DFT results

β-cristobalite-type GeO2 (space group I-42d) by PET-OMAD-S (machine-learned potential) → unit-cell volume 193.5 Å³, number of atoms in the cell 12
trigonal MgHfN2 (space group P3m1) by r2SCAN → volume of the conventional unit cell 49.69 Å³, number of atoms in the cell 4
cubic Na2SiBr6 (space group Fm-3m) by optB86b-vdW → cell volume 1008 Å³, number of atoms in the cell 36
Zr4PdAg (space group P4/mmm) by HSE06 → conventional cell volume (6 atoms) 124.2 Å³, volume per atom 20.70 Å³
triclinic La4InGa3O12 (space group P-1) by r2SCAN → cell volume V (20 atoms) 248.5 Å³
monoclinic Sn3GeSe8 (space group P2/m) by LDA → cell volume V 285.3 Å³, number of formula units Z 1, volume per atom 23.78 Å³
trigonal Ba6As4BiSb (space group P31m) by BEEF-vdW → unit cell volume 482.6 Å³, number of formula units Z 1, volume per atom 40.22 Å³
cubic IrCoCuAl (space group F-43m) by PBEsol → unit-cell volume 195.5 Å³, number of formula units Z 4
RbCdGaF6 (space group Imma) by r2SCAN → unit-cell volume (Z = 4) 559.1 Å³
orthorhombic GdIrH3 (space group Cmcm) by r2SCAN → cell volume 208.0 Å³, number of formula units Z 4, volume per atom 10.40 Å³
tetragonal LaPdBi2 (space group P4/nmm) by r2SCAN → unit-cell volume 221.0 Å³, number of atoms in the cell 8, volume per atom 27.62 Å³
monoclinic Bi4Te5S (space group Cm) by r2SCAN+rVV10 → unit-cell volume (20 atoms) 675.2 Å³
trigonal RbScSe2 (space group P-3m1) by PET-OMAD-S (machine-learned potential) → volume of the conventional unit cell 107.6 Å³, number of formula units Z 1, volume per atom 26.90 Å³
tetragonal Gd3S2F4 (space group I4/mmm) by SevenNet-0 (machine-learned potential) → unit cell volume (Z = 2) 293.0 Å³
trigonal Sn3C2Ge (space group P3m1) by PBE → conventional cell volume 122.6 Å³, number of formula units Z 1
hexagonal Y2ZrAl6 (space group P6/mmm) by r2SCAN → conventional cell volume (Z = 1) 178.2 Å³, volume per atom 19.80 Å³
triclinic Sr2Hf3O8 (space group P-1) by HSE06 → unit cell volume 356.7 Å³, number of atoms in the cell 26
L12 Pt3Mn (space group Pm-3m) by PBEsol → unit cell volume (4 atoms) 58.05 Å³
Fe2RhBO6 (space group P21/c) by r2SCAN+U → unit cell volume (Z = 4) 387.6 Å³, volume per atom 9.690 Å³
tetragonal Nb2Rh2AlSb (space group I-42d) by MS0 → volume of the unit cell (Z = 4) 443.1 Å³, volume per atom 18.46 Å³
tetragonal TaAuAg (space group P4/nmm) by EAM (force field) → unit-cell volume (6 atoms) 104.9 Å³, volume per atom 17.49 Å³
tetragonal TiWN (space group P4/nmm) by PBEsol → conventional cell volume (Z = 2) 70.36 Å³
trigonal ZnZr (space group P-3m1) by LAK → cell volume (4 atoms) 84.21 Å³, volume per atom 21.05 Å³
rhombohedral YSc3O6 (space group R3) by PBE → unit cell volume (hexagonal axes, Z = 3) 374.4 Å³, volume per atom 12.48 Å³